Simulation summary

r2SCAN predicts that 6H-SiC (biaxial ε_∥ = +1%, (11-20) plane) has a lowest optical phonon at the zone centre (negative if imaginary) of 145.6 cm⁻¹, a mean electronic relative permittivity of 6.657 and a long-wavelength refractive index (mean over directions) of 2.580. Measurements on unstrained SiC (6H, P63mc) find an electronic permittivity of 6.52. Measurements on unstrained SiC (α, 6H, P63mc) find a refractive index of 2.67.
HSE06 gives Ta5Pt (space group C2/m, no. 12) a lowest optical phonon at the zone centre (negative if imaginary) of 100.9 cm⁻¹.
PET-OMAD-S (machine-learned potential) predicts that ZrRhNiCu (space group Pmmm, no. 47) (+4.5% [001] uniaxial strain, lateral dimensions fixed) has a lowest optical phonon at the zone centre (negative if imaginary) of 130.7 cm⁻¹.
r2SCAN+D3(BJ) gives Rb2SeO2F4 (space group I4/m, no. 87) (at the lattice parameters of Rb2TeO2F4) (remark: doubtful) a lowest optical phonon at the zone centre (negative if imaginary) of 15.95 cm⁻¹, a mean electronic relative permittivity of 2.097, a long-wavelength refractive index (mean over directions) of 1.448 and a birefringence (extraordinary less ordinary index) of 0.029.
SevenNet-l3i5 (machine-learned potential) predicts that NbRu2Fe (space group P4/mmm, no. 123) has a lowest optical phonon at the zone centre (negative if imaginary) of 117.2 cm⁻¹.
HSE06+D3(BJ) predicts that ordered In0.375Ga0.625Se0.625S0.375 (space group P3m1, no. 156) has a lowest optical phonon at the zone centre (negative if imaginary) of 15.61 cm⁻¹.
r2SCAN predicts that ordered CdS0.75Te0.25 (space group P3m1, no. 156) has a lowest optical phonon at the zone centre (negative if imaginary) of 25.08 cm⁻¹, a mean lattice thermal conductivity at 300 K of 4.038 W/(m K), a lattice thermal conductivity along the c axis at 300 K of 2.907 W/(m K) and a mean lattice thermal conductivity at 300 K with a single isotope of each element of 4.137 W/(m K).
SevenNet-0 (machine-learned potential) predicts that CaCu2Te2 (space group P-3m1, no. 164) has a lowest optical phonon at the zone centre (negative if imaginary) of 22.94 cm⁻¹.
PET-MAD-S 1.6 (machine-learned potential) gives CaInN (space group P4/nmm, no. 129) a lowest optical phonon at the zone centre (negative if imaginary) of 101.0 cm⁻¹.
PBEsol predicts that CoPd5GeSi2 (space group Amm2) has a lowest optical phonon at the zone centre (negative if imaginary) of 50.16 cm⁻¹, an electron-phonon coupling constant λ of 0.495 and an electrons' mean free path at 300 K of 4.354 nm.
PET-OMat-S (machine-learned potential) gives Ag2ZnSnTe4 (space group I-4, no. 82) (biaxial ε_∥ = +1.5%, (001) plane) a lowest optical phonon at the zone centre (negative if imaginary) of 30.41 cm⁻¹.
PET-OMAD-S (machine-learned potential) gives φ-AgIn2 (space group I4/mcm, no. 140) (biaxial ε_∥ = -1.5%, (110) plane) a lowest optical phonon at the zone centre (negative if imaginary) of 43.01 cm⁻¹.